At the r²SCANh level, Li6CdS4 in P-42m shows a cell volume (11 atoms) of 191.1 Å³.

At the PBE level, Ga$_2$AlPAs$_2$ in P3m1, no. 156 shows a cell volume of 136.3 Å³ and a number of formula units Z of 1.

According to GFN1-xTB (tight binding), In$_3$PAs$_2$ in Imm2, no. 44 has a cell volume (12 atoms) of 330.1 Å³.

According to PBEsol, zinc antimonate (ZnSb$_2$O$_6$) in P-31m, no. 162 has a cell volume (Z = 1) of 105.2 Å³ and a volume per atom of 11.69 Å³.

At the HSE06 level, Ta5Ni in P2/m shows a cell volume of 100.9 Å³ and a number of formula units Z of 1.

According to r2SCAN, CaMgGe in Pnma, no. 62 has a cell volume of 277.3 Å³, a number of formula units Z of 4 and a volume per atom of 23.11 Å³.

According to HSE06, NaGaSe2 in I-42d has a cell volume of 429.3 Å³ and a number of atoms in the cell of 16.

At the vdW-DF2 level, tetragonal Nb$_5$Ge$_3$ shows a cell volume (Z = 4) of 575.4 Å³ and a volume per atom of 17.98 Å³.